## AlP in P42/mnm, at 600 K
r2SCAN results
phonon frequency below which 50% of the heat is carried for a grain size of 100 nm: 124 1/cm
phonon frequency below which 90% of the heat is carried for a grain size of 100 nm: 268 1/cm

## trigonal MnPdTeO₆ in P-31c, at a temperature of 300 K
r2SCAN+U results
phonon frequency below which 50% of the heat is carried for a grain size of 100 nm: 101 1/cm
phonon frequency below which 90% of the heat is carried for a grain size of 100 nm: 227 1/cm